Simulation summary

PBEsol+DMFT predicts that Co₃Mn in I4/mmm, No. 139 has an electronic heat capacity coefficient γ of 44.12 mJ/(mol K²). PBEsol+DMFT predicts that Co₂TaAs₂ in P3̄m1, No. 164 (keeping the TaCo₂P₂ lattice) has an electronic heat capacity coefficient γ of 7.135 mJ/(mol K²). PBEsol+DMFT gives the (010) surface of FeCoSi in Pnma (3.7 Å film) an electronic heat capacity coefficient γ of 73.86 mJ/(mol K²). PBEsol+DMFT gives a (010) slab of CuNiYLa in Amm2, No. 38 (3.8 Å thin film) an electronic heat capacity coefficient γ of 6.884 mJ/(mol K²). PBEsol+DMFT gives CoTi₃Hf₃SeS in P6̄, No. 174 (biaxially strained by +1.6% in the (0001) plane) an electronic heat capacity coefficient γ of 16.011 mJ/(mol K²). PBEsol+DMFT predicts that a (001) slab of NiScP in Pnma, No. 62 (3.5 Å thin film) has an electronic heat capacity coefficient γ of 6.999 mJ/(mol K²). PBEsol+DMFT gives In₂CdCo₆Sc₃ in C2/m, No. 12 an electronic heat capacity coefficient γ of 28.63 mJ/(mol K²). PBEsol+DMFT predicts that Co₄HfSc₃ in Pmmm, No. 47 (biaxially strained by +1.5% in the (001) plane, cell otherwise fixed) has an electronic heat capacity coefficient γ of 24.688 mJ/(mol K²). PBEsol+DMFT gives VZr₂S₄Te₂ in Cm, No. 8 an electronic heat capacity coefficient γ of 35.433 mJ/(mol K²). PBEsol+DMFT gives a (001) slab of NiTa in P4/nmm, No. 129 (5.8 Å thin film) an electronic heat capacity coefficient γ of 8.766 mJ/(mol K²). PBEsol+DMFT predicts that RuSr₂BaO₅ in Imm2, No. 44 has an electronic heat capacity coefficient γ of 51.111 mJ/(mol K²). PBEsol+DMFT predicts that a (100) film of Pt4Ni5 (about 8 Å thick ({110} on the underlying cubic axes)) has an electronic heat capacity coefficient γ of 93.78 mJ/(mol K²).